First-principles data

| Crystal | Space group | System | Theory | Result |
|---|---|---|---|---|
| In1 Ni1 O3 | Pnma, No. 62 | - | PBEsol+DMFT | electronic specific heat coefficient 12.740 mJ/(mol K²) |
| Ge3 N5 Y1 | P2_1/c, No. 14 | - | PET-MAD, harmonic, at constant volume, on a structure that the potential relaxed and DFT didn't | harmonic phonon heat capacity at 298 K calculated with a machine-learned potential 155.7 J/(mol K) |
| TlCrMo2O8 | Pnma | - | r2SCAN+U | phonon entropy at 50 K 42 J/(mol K); phonon entropy at 100 K 101 J/(mol K); phonon entropy at 200 K 206 J/(mol K); phonon entropy at 298 K 289 J/(mol K); phonon entropy at 600 K 464 J/(mol K); phonon entropy at 1000 K 608 J/(mol K) |
| NbZnPt2 | P4/mmm | - | PBEsol+DMFT | electronic specific heat coefficient 8.652 mJ/(mol K²) |
| 1T-VSe2 | - | pressurized to 1 GPa | PBEsol+DMFT | electronic specific heat coefficient 11.520 mJ/(mol K²) |
| Pt4 Rh5 | I4/mmm, No. 139 | uniaxial strain ∥ [110]: -0.75% | PBEsol+DMFT | electronic specific heat coefficient 43.389 mJ/(mol K²) |
| Cr2 Se6 Ti1 | C2/m, No. 12 | - | r2SCAN+rVV10 | energy above the convex hull 44 meV per atom; atomization energy per atom 4.03 eV/atom; Fermi-level density of states 0.43 per eV per atom; Sommerfeld constant without mass enhancement 9.18 mJ/(mol K²); theoretical density 5.39 g cm⁻³ |
| Co1 Ir1 Si4 Y2 | Amm2, No. 38 | - | DFT-r2SCAN | energy above the convex hull 22 meV per atom; atomization energy per atom 5.72 eV/atom; Fermi-level density of states 0.41 per eV per atom; Sommerfeld constant without mass enhancement 7.68 mJ/(mol K²); theoretical density 6.62 g cm⁻³; DFT+SOC formation energy -0.867 eV/atom |
| Al1 Fe1 Mn1 Si1 | Pmmm, No. 47 | - | DFT-r2SCAN | energy above the convex hull 46 meV per atom; atomization energy per atom 4.32 eV/atom; Fermi-level density of states 0.32 per eV per atom; Sommerfeld constant without mass enhancement 2.96 mJ/(mol K²); theoretical density 5.58 g cm⁻³ |
| Ti6MoCo5 | Immm | - | DFT-r2SCAN | energy above the convex hull 10 meV per atom; atomization energy per atom 5.13 eV/atom; Fermi-level density of states 0.50 per eV per atom; Sommerfeld constant without mass enhancement 14.3 mJ/(mol K²); theoretical density 6.86 g cm⁻³ |
| Al1 Co1 Ru6 | Pm-3, No. 200 | - | PBEsol+DMFT | electronic specific heat coefficient 53.888 mJ/(mol K²) |
| C16H18Cs2N4O12V2 | P-1 | - | r2SCAN+rVV10 | phonon entropy at 50 K 103 J/(mol K); phonon entropy at 100 K 248 J/(mol K); phonon entropy at 200 K 502 J/(mol K); phonon entropy at 298 K 713 J/(mol K); phonon entropy at 600 K 1253 J/(mol K); phonon entropy at 1000 K 1771 J/(mol K) |